## TaMnSi in P-62m
DFT (r2SCAN) results
energy above the ground-state hull: 24 meV atom⁻¹
cohesive energy: 5.84 eV atom⁻¹
electronic density of states at the Fermi level N(E_F): 0.50 per eV per atom
unrenormalized Sommerfeld coefficient γ_0: 3.54 mJ/(mol K²)
mass density: 10.4 g/cm³
ΔE_f with SOC: -0.556 eV atom⁻¹

## monoclinic UYbSi2O7 in C2, No. 5
r²SCAN+U results
energy above the ground-state hull: 1 meV atom⁻¹
electronic density of states at the Fermi level N(E_F): 0.46 per eV per atom
unrenormalized Sommerfeld coefficient γ_0: 11.8 mJ/(mol K²)
mass density: 6.46 g/cm³
density of states at the Fermi energy including spin-orbit interaction: 0.55 per eV per atom

## tetragonal MgCaSe2 in P4/mmm, No. 123
DFT (r2SCAN) results
vibrational entropy at 50 K: 16.4 J/(mol K)
vibrational entropy at 100 K: 52.4 J/(mol K)
vibrational entropy at 200 K: 108.4 J/(mol K)
vibrational entropy at 298 K: 145.2 J/(mol K)
vibrational entropy at 600 K: 213.2 J/(mol K)
vibrational entropy at 1000 K: 263.6 J/(mol K)

## monoclinic RuLa2BaO7 in P2_1/c, No. 14
DFT (r2SCAN) results
C_V,m at 50 K: 51 J/(mol K)
C_V,m at 100 K: 111 J/(mol K)
C_V,m at 200 K: 190 J/(mol K)
C_V,m at 298 K: 227 J/(mol K)
C_V,m at 600 K: 261 J/(mol K)
C_V,m at 1000 K: 270 J/(mol K)